When holes in Zn4SeS3 in P-43m is calculated with HSE06 + SOC, the max. power factor/τ (T = 300 K) is 12 ×10¹⁰ W/(m K² s), the max. power factor/τ (T = 600 K) is 41 ×10¹⁰ W/(m K² s) and the max. power factor/τ (T = 900 K) is 76 ×10¹⁰ W/(m K² s).

We ran HSE06 + SOC on holes in BiAsSe3 in P21/m and found that its max. power factor/τ (T = 300 K) is 10 ×10¹⁰ W/(m K² s), its max. power factor/τ (T = 600 K) is 25 ×10¹⁰ W/(m K² s) and its max. power factor/τ (T = 900 K) is 37 ×10¹⁰ W/(m K² s).

When electrons in BiInS in C2/m is calculated with HSE06 + SOC, the maximum PF/τ at 600 K with a Seebeck coefficient of at least 100 μV/K in magnitude is 8.9 ×10¹⁰ W/(m K² s) and the maximum PF/τ at 900 K with a Seebeck coefficient of at least 100 μV/K in magnitude is 16 ×10¹⁰ W/(m K² s).

We ran HSE06 + SOC on conduction-band electrons in BaF₁₀Te₂ in C2/c and found that its max. power factor/τ (T = 300 K) is 7.5 ×10¹⁰ W/(m K² s), its max. power factor/τ (T = 600 K) is 11 ×10¹⁰ W/(m K² s) and its max. power factor/τ (T = 900 K) is 12 ×10¹⁰ W/(m K² s).

We ran r2SCAN + SOC on conduction-band electrons in Ga₂O₃ in Pbcn and found that its max. power factor/τ (T = 300 K) is 2.0 ×10¹⁰ W/(m K² s), its max. power factor/τ (T = 600 K) is 5.6 ×10¹⁰ W/(m K² s) and its max. power factor/τ (T = 900 K) is 10 ×10¹⁰ W/(m K² s).

When mobile holes (h⁺) in chalcopyrite GeSb₂Zn in I4̄2d is calculated with HSE06 + SOC, the max. power factor/τ (T = 300 K) is 4.2 ×10¹⁰ W/(m K² s), the max. power factor/τ (T = 600 K) is 16 ×10¹⁰ W/(m K² s) and the max. power factor/τ (T = 900 K) is 33 ×10¹⁰ W/(m K² s).

When conduction-band electrons in Cs₂Hg₃S₄ in Ibam is calculated with r2SCAN + SOC, the max. power factor/τ (T = 300 K) is 2.3 ×10¹⁰ W/(m K² s), the max. power factor/τ (T = 600 K) is 6.1 ×10¹⁰ W/(m K² s) and the max. power factor/τ (T = 900 K) is 10 ×10¹⁰ W/(m K² s).

We ran HSE06 + SOC on conduction-band electrons in Al₂O₆Sr₃ in I4/mmm and found that its maximum PF/τ at 300 K with a Seebeck coefficient of at least 100 μV/K in magnitude is 3.5 ×10¹⁰ W/(m K² s).

When conduction-band electrons in CN₂OSn₂ in Pccn is calculated with HSE06 + SOC, the maximum PF/τ at 300 K with a Seebeck coefficient of at least 100 μV/K in magnitude is 5.8 ×10¹⁰ W/(m K² s) and the maximum PF/τ at 600 K with a Seebeck coefficient of at least 100 μV/K in magnitude is 21 ×10¹⁰ W/(m K² s).

We ran HSE06 + SOC on electrons in AsOF3 in P1 and found that its max. power factor/τ (T = 300 K) is 3.8 ×10¹⁰ W/(m K² s), its max. power factor/τ (T = 600 K) is 10 ×10¹⁰ W/(m K² s) and its max. power factor/τ (T = 900 K) is 19 ×10¹⁰ W/(m K² s).

We ran r2SCAN + SOC on conduction-band electrons in N₆OP₄ in Pnnm and found that its max. power factor/τ (T = 300 K) is 13 ×10¹⁰ W/(m K² s), its max. power factor/τ (T = 600 K) is 31 ×10¹⁰ W/(m K² s) and its max. power factor/τ (T = 900 K) is 51 ×10¹⁰ W/(m K² s).

We ran r2SCAN + SOC on mobile holes (h⁺) in AuBa₂InO₄ in P4/mmm and found that its max. power factor/τ (T = 300 K) is 16 ×10¹⁰ W/(m K² s), its max. power factor/τ (T = 600 K) is 27 ×10¹⁰ W/(m K² s) and its max. power factor/τ (T = 900 K) is 30 ×10¹⁰ W/(m K² s).

We ran r2SCAN + SOC on conduction-band electrons in ordered Mg₀.₇₅Zn₀.₂₅O in P4/mmm and found that its max. power factor/τ (T = 300 K) is 2.4 ×10¹⁰ W/(m K² s), its max. power factor/τ (T = 600 K) is 6.7 ×10¹⁰ W/(m K² s) and its max. power factor/τ (T = 900 K) is 12 ×10¹⁰ W/(m K² s).

When conduction-band electrons in BiInSe₃ in Cmc2₁ is calculated with r2SCAN + SOC (remark: The undoped crystal's own electrons and holes change the coefficient by 10 μV/K or more up to 10¹⁸ per cm³ at 900 K, and the second set's often at heavier doping and lower temperature too. Those values hang on the gap, and on giving electrons and holes the same relaxation time. r2SCAN usually makes a gap too narrow. HSE06 gives these bands a gap of 1.15 eV), the maximum PF/τ at 300 K with a Seebeck coefficient of at least 100 μV/K in magnitude is 2.7 ×10¹⁰ W/(m K² s) and the maximum PF/τ at 600 K with a Seebeck coefficient of at least 100 μV/K in magnitude is 20 ×10¹⁰ W/(m K² s).

We ran r2SCAN + SOC on conduction-band electrons in AlBi₂O₆Sc in P2₁/c and found that its max. power factor/τ (T = 300 K) is 16 ×10¹⁰ W/(m K² s), its max. power factor/τ (T = 600 K) is 34 ×10¹⁰ W/(m K² s) and its max. power factor/τ (T = 900 K) is 43 ×10¹⁰ W/(m K² s).

We ran HSE06 + SOC on conduction-band electrons in F₆MgPd in R3̄ (remark: The electrons are so heavy that they may hop rather than move in bands, which the calculation assumes) and found that its max. power factor/τ (T = 300 K) is 16 ×10¹⁰ W/(m K² s), its max. power factor/τ (T = 600 K) is 17 ×10¹⁰ W/(m K² s) and its max. power factor/τ (T = 900 K) is 14 ×10¹⁰ W/(m K² s).

When mobile holes (h⁺) in Bi₂O₂Sr₅ in P4/mmm is calculated with HSE06 + SOC, the max. power factor/τ (T = 300 K) is 3.4 ×10¹⁰ W/(m K² s), the max. power factor/τ (T = 600 K) is 11 ×10¹⁰ W/(m K² s) and the max. power factor/τ (T = 900 K) is 19 ×10¹⁰ W/(m K² s).

We ran r2SCAN + SOC on holes in LaInO3 in Imma and found that its max. power factor/τ (T = 300 K) is 18 ×10¹⁰ W/(m K² s), its max. power factor/τ (T = 600 K) is 48 ×10¹⁰ W/(m K² s) and its max. power factor/τ (T = 900 K) is 62 ×10¹⁰ W/(m K² s).

When electrons in TaO2F in Imma is calculated with HSE06 + SOC, the maximum PF/τ at 300 K with a Seebeck coefficient of at least 100 μV/K in magnitude is 14 ×10¹⁰ W/(m K² s).

We ran r2SCAN + SOC on electrons in α-BeI2 in Ibam and found that its max. power factor/τ (T = 300 K) is 6.6 ×10¹⁰ W/(m K² s), its max. power factor/τ (T = 600 K) is 17 ×10¹⁰ W/(m K² s) and its max. power factor/τ (T = 900 K) is 33 ×10¹⁰ W/(m K² s).

When mobile holes (h⁺) in BiCa₂MgN in P4/mmm is calculated with HSE06 + SOC, the max. power factor/τ (T = 300 K) is 1.8 ×10¹⁰ W/(m K² s), the max. power factor/τ (T = 600 K) is 6.3 ×10¹⁰ W/(m K² s) and the max. power factor/τ (T = 900 K) is 13 ×10¹⁰ W/(m K² s).

When holes in Ge2Ta2O7 in Cmc21 is calculated with r2SCAN + SOC, the max. power factor/τ (T = 300 K) is 4.7 ×10¹⁰ W/(m K² s), the max. power factor/τ (T = 600 K) is 13 ×10¹⁰ W/(m K² s) and the max. power factor/τ (T = 900 K) is 19 ×10¹⁰ W/(m K² s).

When electrons in Si2(CN2)N2 in Aea2 is calculated with r2SCAN + SOC, the max. power factor/τ (T = 300 K) is 9.5 ×10¹⁰ W/(m K² s), the max. power factor/τ (T = 600 K) is 30 ×10¹⁰ W/(m K² s) and the max. power factor/τ (T = 900 K) is 50 ×10¹⁰ W/(m K² s).

We ran HSE06 + SOC on conduction-band electrons in Bi₂Ca₂Se₅ in P3̄m1 and found that its max. power factor/τ (T = 300 K) is 2.0 ×10¹⁰ W/(m K² s), its max. power factor/τ (T = 600 K) is 6.1 ×10¹⁰ W/(m K² s) and its max. power factor/τ (T = 900 K) is 11 ×10¹⁰ W/(m K² s).

We ran r2SCAN + SOC on conduction-band electrons in ordered Mg₀.₅Zn₀.₅Te in R3m and found that its maximum PF/τ at 600 K with a Seebeck coefficient of at least 100 μV/K in magnitude is 4.4 ×10¹⁰ W/(m K² s) and its maximum PF/τ at 900 K with a Seebeck coefficient of at least 100 μV/K in magnitude is 10 ×10¹⁰ W/(m K² s).

We ran r2SCAN + SOC on holes in BaSrAuN in Cmcm (remark: The undoped crystal's own electrons and holes change the coefficient by 10 μV/K or more up to 10¹⁹ per cm³ at 300 K, up to 10²⁰ at 600 K and up to 10²¹ at 900 K, and the second set's often at heavier doping and lower temperature too. Those values, of which some even have their sign reversed, hang on the gap, and on giving electrons and holes the same relaxation time. r2SCAN usually makes a gap too narrow) and found that its max. power factor/τ (T = 300 K) is 9.8 ×10¹⁰ W/(m K² s), its max. power factor/τ (T = 600 K) is 16 ×10¹⁰ W/(m K² s) and its max. power factor/τ (T = 900 K) is 24 ×10¹⁰ W/(m K² s).

When conduction-band electrons in Bi₂Sr₃ in R3̄ is calculated with HSE06 + SOC, the max. power factor/τ (T = 300 K) is 2.5 ×10¹⁰ W/(m K² s), the max. power factor/τ (T = 600 K) is 5.6 ×10¹⁰ W/(m K² s) and the max. power factor/τ (T = 900 K) is 9.0 ×10¹⁰ W/(m K² s).

We ran HSE06 + SOC on mobile holes (h⁺) in K₃O₈Ta in I4̄2m (remark: The holes are so heavy that they may hop rather than move in bands, which the calculation assumes) and found that its max. power factor/τ (T = 300 K) is 11 ×10¹⁰ W/(m K² s), its max. power factor/τ (T = 600 K) is 12 ×10¹⁰ W/(m K² s) and its max. power factor/τ (T = 900 K) is 11 ×10¹⁰ W/(m K² s).

We ran HSE06 + SOC on electrons in Cd4Te3S in Pmm2 and found that its max. power factor/τ (T = 300 K) is 1.3 ×10¹⁰ W/(m K² s), its max. power factor/τ (T = 600 K) is 3.6 ×10¹⁰ W/(m K² s) and its max. power factor/τ (T = 900 K) is 6.4 ×10¹⁰ W/(m K² s).

We ran r2SCAN + SOC on conduction-band electrons in HfN₂Zn in I4₁/amd and found that its max. power factor/τ (T = 300 K) is 5.9 ×10¹⁰ W/(m K² s), its max. power factor/τ (T = 600 K) is 16 ×10¹⁰ W/(m K² s) and its max. power factor/τ (T = 900 K) is 29 ×10¹⁰ W/(m K² s).

We ran r2SCAN + SOC on conduction-band electrons in Ag₆O₈SeSi in I4₁/amd (remark: The undoped crystal's own electrons and holes change the coefficient by 10 μV/K or more up to 10¹⁹ per cm³ at 300 K, up to 10²⁰ at 600 K and up to 10²⁰ at 900 K, and the second set's often at heavier doping and lower temperature too. Those values hang on the gap, and on giving electrons and holes the same relaxation time. r2SCAN can close a real gap. HSE06 gives these bands a gap of 0.81 eV) and found that its maximum PF/τ at 300 K with a Seebeck coefficient of at least 100 μV/K in magnitude is 2.8 ×10¹⁰ W/(m K² s), its maximum PF/τ at 600 K with a Seebeck coefficient of at least 100 μV/K in magnitude is 7.7 ×10¹⁰ W/(m K² s) and its maximum PF/τ at 900 K with a Seebeck coefficient of at least 100 μV/K in magnitude is 15 ×10¹⁰ W/(m K² s).

When electrons in CdZnTe2 in P3m1 is calculated with r2SCAN + SOC, the maximum PF/τ at 900 K with a Seebeck coefficient of at least 100 μV/K in magnitude is 6.5 ×10¹⁰ W/(m K² s).